DFT results

crystal  symmetry  method  cell volume [Å³]  number of formula units Z  volume per atom [Å³]
orthorhombic Zr2NiSi4SbTe  No. 65  r²SCAN  652.3  4  18.12